Ag4GeP10 (R3m); r2SCAN meta-GGA; one-dimensional rms displacement of Ag atoms at 0 K: 0.044 Å; one-dimensional rms displacement of Ge atoms at 0 K: 0.046 Å; one-dimensional rms displacement of P atoms at 0 K: 0.049 Å
Ba2ZrS4 (I4/mmm); r²SCAN+rVV10; formation enthalpy: -2.25 eV per atom
Fm-3m TaC(100) on P4/nmm LaCuOS(001); r²SCAN+rVV10 with HSE06 band edges (remark: this method failed a lab check: a barrier's change between two metals on one substrate); n-type Schottky barrier height: 1.60 eV; p-type Schottky barrier height: 1.26 eV
InSiO3 (P-31m), carbon incorporated on the oxygen sublattice (C_O), in the growth that favours it most; r²SCAN with HSE06 band edges; defect formation energy at mid-gap: 5.54 eV
ordered In1.75Ga0.25O3 (C2/c), gallium interstitial (Ga_i), in the growth that favours it most; r²SCAN with HSE06 band edges (remark: further charges may be stable); defect formation energy at the valence band maximum (q = +3): -4.05 eV; defect formation energy at the valence band maximum (q = +2): -1.62 eV; defect formation energy at the valence band maximum (q = 0): 3.58 eV
Sc3Au2Sn3 (P-62m), on the lattice of Sc3Ir2Sn3; GAM; DOS within ~0.2 eV of E_F: 0.526 states/eV per atom
Zr3N4 (Pnma); r2SCAN meta-GGA; formation enthalpy: -1.81 eV per atom
Cs2WBr6 (Fm-3m); r²SCAN+U+rVV10 and HSE06; ion-clamped dielectric constant: 3.54; ε_0 − ε_∞: 2.12; refractive index (RI): 1.88; optical birefringence: 0.000; sub-gap reflectivity R: 0.094; α_e: 33.3 Å³ per formula unit
Ti2Ni (Fd-3m); r2SCAN meta-GGA; hydrostatic bulk modulus: 147 GPa
HgPdP2O7 (C2/c); r2SCAN meta-GGA; electric field gradient (EFG) V_zz at phosphorus nuclei: 5.45 ×10²¹ V/m²; asymmetry parameter of the electric field gradient at P: 0.09
YZnNiGe2 (I-4m2); r²SCAN+rVV10; formation enthalpy: -0.62 eV per atom
Y3VO6 (Cmc21), at 300 K; r²SCAN+U; κ_L along a in a single 100 nm grain: 2.9 W/(m K); intragrain lattice thermal conductivity along b for a grain size of 100 nm: 2.8 W/(m K); intragrain lattice thermal conductivity along c for a grain size of 100 nm: 4.0 W/(m K)
In6N5As (P31m), -0.8% uniaxial strain along [11-20]; BEEF-vdW; calculated band gap: 0.00 eV
Cs3WF6 (P4/mnc); r²SCAN+U; electron DOS effective mass: 0.29 m₀; N_c at 300 K: 3.9e+18 cm^-3; energy offset of the next same-spin conduction band: 1.09 eV; opposite-spin CB edge relative to the overall CB minimum: 0.23 eV; effective mass (holes): 41 m₀; valence-band density-of-states effective mass: 25 m₀
YMgInTe3 (Cmcm), (130) surface plane, Mg termination above In; r²SCAN+rVV10; out-of-plane displacement of outer magnesium atoms (positive away from the slab centre): -0.27 Å
Pd12Al3Sb (P4/mmm); r2SCAN meta-GGA; mean ε2 over 800–2500 nm (interband only, no Drude term): 38
ScRhGe (P-62m), -1.6% uniaxial strain along [11-20]; SevenNet-l3i5 (machine-learned potential); E_strained − E_unstrained: 1.554 meV/atom; σ_uniaxial (tensile > 0): -1.847 GPa
ScTi2 (Cmcm); r2SCAN meta-GGA (remark: The state that began with all its spins parallel has lost its moments, and lies 15 meV per spin above this order in r2SCAN, which is far less than parallel spins do in the model. So its spins don't follow the model, and none of these values can be relied on); T_CW: -445 K; energy width of the spin-wave spectrum: 367 meV; highest magnon speed: 130 km s⁻¹
YBiSe3 (R3m), at 600 K; r²SCAN+rVV10; lattice thermal conductivity: 1.5 W/(m K); lattice thermal conductivity κ_pure of isotopically pure material: 1.5 W/(m K); κ_L at 100 nm grain size: 1.1 W/(m K); lattice contribution to the thermal diffusivity: 1.0 mm²/s; volumetric heat capacity at constant volume: 1.44 MJ/(m³ K); heat-capacity-weighted anharmonic phonon linewidth as a percentage of frequency: 4.0
Ti3WAl2 (P4/mmm), neutral titanium-on-tungsten antisite defect (Ti_W), 24-atom cell; SG4; DOS within ~0.4 eV of E_F: 0.834 states/eV per atom
ordered MgS0.4Te0.6 (I-4m2), +3.6% shear strain between [110] and [001]; HSE06 hybrid DFT; calculated band gap: 3.08 eV
Si-terminated X1 oxyorthosilicate-structured La2SiO5 (010)/Al (111) interface; r²SCAN+rVV10 with HSE06 band edges; n-type Schottky barrier height: 1.30 eV
ScNi6Ge6 (Immm); r2SCAN meta-GGA; electron occupation of the 4p subshell per germanium atom: 2.9; occupied Ge 4p band center relative to the Fermi level: -4.33 eV
Tl3CeSc2S6 (C2/m); r²SCAN+rVV10; electric field gradient (EFG) V_zz at scandium nuclei: 0.38 ×10²¹ V/m²; asymmetry parameter of the electric field gradient at Sc: 0.59; unsigned quadrupole coupling constant (QCC) of Sc: 2.05 MHz; maximum scandium nuclear quadrupole resonance (NQR) frequency: 0.423 MHz
Ho3Ir3Ga8 (Immm); r2SCAN meta-GGA; ρ × λ (worst axis): 34.7 ×10⁻¹⁶ Ω m²
amorphous La2Si2O7, V on La's site, mean over sites, Fermi level at the valence band's top, against bcc V and double hcp La; r2SCAN meta-GGA (remark: the same calculation in HSE06 failed its lab check; a learned potential made the glass); E_f (q = +2): 1.27 eV; E_f (q = +1): 2.49 eV; E_f (q = 0): 4.63 eV; E_f (q = -1): 7.85 eV
CuPdSbS3 (P212121), sulfur vacancy defect (Vac_S), site 4a at 0.22 0.13 0.91, in the growth that favours it most; r²SCAN with HSE06 band edges; defect formation energy at the valence band maximum (q = 0): 1.44 eV
B3As2Bi (P3m1); DFT-LDA; cell volume per atom: 15.3 Å³ per atom
Ba4Ag3Zn (Pmm2); r2SCAN meta-GGA; interband part of Im ε(ω) at a photon energy of 0.5 eV: 46; interband part of Im ε(ω) at a photon energy of 0.75 eV: 38; interband part of Im ε(ω) at a photon energy of 1 eV: 29; interband part of Im ε(ω) at a photon energy of 1.25 eV: 24; interband part of Im ε(ω) at a photon energy of 1.5 eV: 15; interband part of Im ε(ω) at a photon energy of 2 eV: 6.9
VCrCo (P4/nmm); r²SCAN+SOC; μ_orb of V (spins ∥ c): -0.013 μ_B; μ_orb of Co (spins ∥ c): 0.060 μ_B; m_L(V) with spins along the a direction: -0.013 μ_B; m_L(Co) with spins along the a direction: 0.064 μ_B
Mg3Pd4Pt3P2 (Cmmm); r2SCAN meta-GGA; cell volume per atom: 16.9 Å³ per atom
Mg2Ag3Al (Cmmm); r2SCAN meta-GGA; electric field gradient (EFG) V_zz at aluminum nuclei: -0.16 ×10²¹ V/m²; asymmetry parameter of the electric field gradient at Al: 0.62; unsigned quadrupole coupling constant (QCC) of Al: 0.583 MHz; maximum aluminum nuclear quadrupole resonance (NQR) frequency: 0.164 MHz